1. Sm2Mo2O7 [I41/a]: r2SCAN+U electron mass m* in the basal (ab) plane 1.5 m₀, effective mass of electrons along the crystallographic c axis 2.4 m₀
2. barium selenite (BaSeO3) [Pnma]: r2SCAN meta-GGA mean atoms-in-molecules (AIM) basin volume for Ba 24.3 Å^3, mean atoms-in-molecules (AIM) basin volume for Se 14.7 Å^3, mean atoms-in-molecules (AIM) basin volume for O 16.2 Å^3
3. N2OTaY [P1]: r2SCAN meta-GGA effective mass m_n* for electrons 16° away from [1−11] 0.50 m₀, effective mass m_n* for electrons 16° away from [011] 0.58 m₀, effective mass of conduction electrons along a direction inclined 24° to the reciprocal lattice vector a* 0.89 m₀
4. 1T-vanadium(IV) sulfide [P-3m1], (10-10)-plane biaxial strain: -1.5%, cell clamped out of plane: PBEsol+DMFT largest screened d-shell local moment in the paramagnetic phase 0.346 Bohr magnetons, maximum instantaneous local moment of a d shell 1.815 Bohr magnetons, quasi-particle mass in units of the bare band mass 1.346
5. SiWZr [Ima2]: GGA-PBEsol softest optical mode frequency at q = 0 (negative if unstable) 105.3 cm-1, dimensionless electron–phonon coupling λ_el-ph 0.253, electron mean free path at 300 K 6.023 nm
6. Al2InSc9 [P4/mmm]: r2SCAN meta-GGA avg. Bader charge (In) -2.40 e, avg. Bader charge (Al) -2.39 e
7. N7P3Sc2 [P-421m], electrons as charge carriers: HSE06+SOC Seebeck coefficient α for a doping density of 1e+18/cm³ at 600 K -584 uV/K, Seebeck coefficient α for a doping density of 1e+19/cm³ at 600 K -386 uV/K, Seebeck coefficient α for a doping density of 1e+20/cm³ at 600 K -198 uV/K, Seebeck coefficient α for a doping density of 1e+21/cm³ at 600 K -58 uV/K
8. As4Ba4Zr [P42/nmc]: r2SCAN+rVV10 magnitude of the Zr quadrupole coupling constant 5.92 MHz, highest zero-field quadrupole resonance frequency of the Zr nuclei 1.78 MHz, main component V_zz of the EFG tensor at As -5.29 ×10²¹ V/m², arsenic electric field gradient (EFG) asymmetry parameter 0.83, magnitude of the As quadrupole coupling constant 39.8 MHz, highest zero-field quadrupole resonance frequency of the As nuclei 22.1 MHz